Calculated properties

[r2SCAN+rVV10] Sr2GaSnN in P21/m: gallium electric field gradient (V_zz) = 16.5 ×10²¹ V/m², Ga quadrupolar asymmetry parameter η_Q = 0.56, absolute value of the nuclear quadrupole coupling constant of gallium = 68.4 MHz, highest pure quadrupole resonance frequency of gallium = 36.0 MHz, tin electric field gradient (V_zz) = 6.45 ×10²¹ V/m², Sn quadrupolar asymmetry parameter η_Q = 0.18
[r2SCAN] monoclinic Sr₂Pt₂Zn in No. 15: absorptive part of the interband relative permittivity at 0.5 eV = 50, absorptive part of the interband relative permittivity at 0.75 eV = 38, absorptive part of the interband relative permittivity at 1 eV = 29, absorptive part of the interband relative permittivity at 1.25 eV = 22, absorptive part of the interband relative permittivity at 1.5 eV = 16, absorptive part of the interband relative permittivity at 2 eV = 13
[r2SCAN] tetragonal Ni₁₅Zn₄Sb in No. 123: enthalpy of formation = -0.10 eV atom⁻¹
[r2SCAN] trigonal Hf₈C₃N₃S₂ in No. 164: hyperbolic spectral bandwidth Δ(ħω) = 0.00 eV, mean interband ε″ (800–2500 nm) = 43